Simulation summary

| Crystal | Symmetry | Functional | Result |
|---|---|---|---|
| HfRh | Pm-3m | BEEF-vdW | volume of the conventional unit cell 35.24 Å³; number of atoms in the cell 2 |
| hexagonal BiBaLi | P63/mmc, no. 194 | PBEsol | unit cell volume (Z = 2) 192.6 Å³ |
| orthorhombic H2Se | Pbcm, no. 57 | r2SCAN+rVV10 | cell volume V (24 atoms) 388.3 Å³; volume per atom 16.18 Å³ |
| cubic Sn2Eu6NF | Fm-3m, no. 225 | r²SCAN | unit-cell volume (40 atoms) 1036 Å³ |
| trigonal TiMoHfO6 | P3m1, no. 156 | MACE-MPA-0 (machine-learned potential) | unit cell volume (9 atoms) 93.81 Å³ |
| TaNb6Zn | Pm-3 | BEEF-vdW | unit cell volume (8 atoms) 143.9 Å³; volume per atom 17.98 Å³ |
| hexagonal GaNiHf4N2 | P-6m2, no. 187 | PBEsol | unit cell volume (Z = 1) 116.2 Å³ |
| InGaN2 | P-4m2 | GFN1-xTB (tight binding) | conventional cell volume 59.33 Å³; number of atoms in the cell 4; volume per atom 14.83 Å³ |
| tetragonal Ga2MgSe4 | P-42m, no. 111 | PET-OMAD-S (machine-learned potential) | cell volume V 173.7 Å³; number of atoms in the cell 7 |
| tetragonal Ti2CrO6 | P-421m, no. 113 | r2SCAN+U | unit-cell volume (Z = 2) 182.2 Å³; volume per atom 10.12 Å³ |
| tetragonal PdZr2Sb3 | P-4m2, no. 115 | PBEsol | volume of the unit cell 130.8 Å³; number of formula units Z 1 |
| tetragonal ZnPt2Rh6W | P4/mmm, no. 123 | r²SCAN | cell volume V (Z = 2) 283.8 Å³; volume per atom 14.19 Å³ |
| monoclinic PdPtSi2 | P21/m, no. 11 | PET-OMat-S (machine-learned potential) | unit cell volume (Z = 2) 121.7 Å³ |
| monoclinic ordered Si0.75Ge0.25O2 | C2, no. 5 | PBE | cell volume 368.9 Å³; number of atoms in the cell 24 |
| ramsdellite TiO2 | Pnma, no. 62 | PBE | unit cell volume (Z = 4) 141.0 Å³ |
| trigonal Cu2Ni3Ir | P-3m1, no. 164 | MACE-MPA-0 (machine-learned potential) | unit cell volume (12 atoms) 143.0 Å³ |